formula, symmetry, theory, cell volume (12 atoms) [Å³], volume per atom [Å³]
cubic PbSe2, No. 225, DFT-PBEsol, 339.7, 28.30